DFT results

At the MACE-MPA-0 (machine-learned potential) level, SrMg2Pd (Cmcm) shows a unit cell volume of 411.3 Å³ and a number of formula units Z of 4. According to DFT-r2SCAN, Ba2PdAl2 (R-3m) has a unit cell volume (hexagonal axes) of 503.0 Å³, a number of atoms in the cell of 15 and a volume per atom of 33.53 Å³. According to r2SCAN+U, Co6(P3O10)(P2O7)2 (P21/m) has a unit cell volume (74 atoms) of 848.0 Å³ and a volume per atom of 11.46 Å³. At the DFT-r2SCAN level, In2SbTe (P4/mmm) shows a unit cell volume of 116.1 Å³ and a number of atoms in the cell of 4. At the r2SCAN+D3 level, NaNH2 (Fddd) shows a unit cell volume (64 atoms) of 677.1 Å³. At the DFT-PBE level, Y2H3 (R-3m) shows a unit cell volume (hexagonal axes, Z = 6) of 422.4 Å³. According to DFT-PBE, HfSnW2O10 (Cm) has a unit cell volume (Z = 2) of 390.0 Å³. At the PET-OMat-S (machine-learned potential) level, Nb4AlC3 (P63/mmc) shows a unit cell volume of 210.5 Å³ and a number of formula units Z of 2. According to rigid-ion Morse (force field), NiZn2O3 (Cm) (remark: not the ground state) has a unit cell volume of 140.8 Å³, a number of atoms in the cell of 12 and a volume per atom of 11.73 Å³. At the HSE06+D3 level, CBi2 (P2/m) shows a unit cell volume of 607.9 Å³, a number of formula units Z of 8 and a volume per atom of 25.33 Å³. At the rSCAN level, ordered Mg0.5Zn0.5InF3 (Fm-3m) shows a unit cell volume of 544.1 Å³ and a number of atoms in the cell of 40. At the DFT-PBEsol level, TiCu (P63/mmc) shows a unit cell volume (Z = 2) of 62.40 Å³.